DFT results

According to r²SCAN, monoclinic Mo3Te2O15 (Cc, #9) has a conventional cell volume (Z = 4) of 979.2 Å³.

According to r²SCAN, tetragonal La3Cu2Sb4 (I-42d, #122) has a unit-cell volume of 954.4 Å³ and a number of atoms in the cell of 36.

According to PBEsol, Ni2Si (Fm-3m) has a unit cell volume of 145.1 Å³, a number of atoms in the cell of 12 and a volume per atom of 12.09 Å³.

At the SevenNet-l3i5 (machine-learned potential) level, orthorhombic Cs2AlH3F2 (Amm2, #38) shows a conventional cell volume of 357.8 Å³, a number of atoms in the cell of 16 and a volume per atom of 22.36 Å³.

At the PBEsol level, RuO2 (Fm-3m) shows a cell volume V of 108.7 Å³, a number of formula units Z of 4 and a volume per atom of 9.062 Å³.

According to WC, tetragonal RhPt (P4/nmm, #129) has a volume of the unit cell (Z = 2) of 57.87 Å³.

According to PBEsol, tetragonal Pd2CoCuIn8 (P422, #89) has a cell volume (Z = 1) of 231.6 Å³.

According to r²SCAN+rVV10, rhombohedral Ca3BeCdAs2S2 (R-3m, #166) has a unit-cell volume (hexagonal axes, Z = 6) of 1176 Å³.

At the r²SCAN+U level, tetragonal Ba3CoO5 (I4/mcm, #140) shows a cell volume V (36 atoms) of 618.1 Å³.

At the r²SCAN level, orthorhombic LaWO3N (Ima2, #46) shows a unit-cell volume of 394.8 Å³ and a number of atoms in the cell of 24.

According to HSE06, trigonal Be4Zn2S3Se3 (P3m1, #156) has a unit cell volume of 210.9 Å³, a number of formula units Z of 1 and a volume per atom of 17.57 Å³.

According to PBEsol, tetragonal SnGe4S2Te3 (I4mm, #107) has a unit cell volume of 498.9 Å³ and a number of formula units Z of 2.

According to r²SCAN, Sc2FeRh5B2 (P4/mbm) has a unit cell volume (Z = 2) of 262.0 Å³ and a volume per atom of 13.10 Å³.

According to r²SCAN+rVV10, Mg4In2N (I41/amd) has a volume of the unit cell (Z = 4) of 503.7 Å³.

At the PBE level, rhombohedral Ti4CrFe2Ni (R3m, #160) shows a volume of the unit cell (hexagonal axes, 24 atoms) of 318.2 Å³ and a volume per atom of 13.26 Å³.

According to PBEsol, cubic Gd3ScC (Pm-3m, #221) has a unit cell volume (Z = 1) of 123.1 Å³.

At the MACE-MPA-0 (machine-learned potential) level, RuSe2 (Pa-3) shows a unit cell volume (Z = 4) of 218.1 Å³.

At the rev-vdW-DF2 level, ReO3-type WO3 shows a conventional cell volume of 54.85 Å³, a number of formula units Z of 1 and a volume per atom of 13.71 Å³.

According to r²SCAN, rhombohedral Sr3Ni7B2 (R-3m, #166) has a volume of the unit cell (hexagonal axes, 36 atoms) of 518.8 Å³.

According to r²SCAN, hexagonal ZnTaN2 (P6_3mc, #186) has a volume of the unit cell (Z = 2) of 89.44 Å³.

At the r²SCAN level, monoclinic V3SiGe5 (C2, #5) shows a unit-cell volume of 253.6 Å³ and a number of formula units Z of 2.

According to r²SCAN+rVV10, cubic BaNdBi6 (Fm-3m, #225) has a cell volume V of 1016 Å³ and a number of atoms in the cell of 32.

At the PBE+D3(BJ) level, trigonal Nb2S3Se (P3m1, #156) shows a conventional cell volume of 115.8 Å³ and a number of formula units Z of 1.

According to LDA, TaTiMo2P4 (Pmm2) has a unit cell volume (8 atoms) of 115.3 Å³.

At the r²SCAN level, trigonal Co4H (P-3m1, #164) shows a conventional cell volume (5 atoms) of 44.50 Å³.

According to PBEsol, rhombohedral FrIBrCl (R3m, #160) has a unit cell volume (hexagonal axes) of 450.9 Å³ and a number of atoms in the cell of 12.

At the r²SCAN level, YbCu4Cd (F-43m) shows a unit cell volume of 362.4 Å³ and a number of atoms in the cell of 24.

According to r²SCAN, orthorhombic Ti5WRu6 (Immm, #71) has a unit cell volume (Z = 2) of 347.3 Å³.

According to r²SCAN, monoclinic CsHfF5 (C2/m, #12) has a volume of the unit cell (14 atoms) of 254.7 Å³.

At the r²SCAN+rVV10 level, orthorhombic Be2As2O7 (Imm2, #44) shows a cell volume V (Z = 2) of 244.2 Å³.

At the r²SCAN+U level, wolframite-type NiMoO4 (P2/c) shows a cell volume (Z = 2) of 127.6 Å³ and a volume per atom of 10.63 Å³.

At the SevenNet-l3i5 (machine-learned potential) level, tetragonal Ga2Sn4BiAs (I-4, #82) shows a unit cell volume (16 atoms) of 518.9 Å³.